Calculated properties

* hexagonal Sc6CoSb2(11-20) surface (P-62m, #189), top layer Sc, then 2 Sc and, on the other side, top layer 2 Sc, then CoSb2: r2SCAN mean surface energy 1.12 J/m², mean tensile surface stress averaged over directions 0.9 N/m
* cubic Ni7Ir(110) surface (Fm-3m, #225), top layer 4 Ni, then Ni3Ir and, on the other side, top layer Ni3Ir, then 4 Ni: r2SCAN mean surface energy 2.50 J/m², mean tensile surface stress averaged over directions 1.9 N/m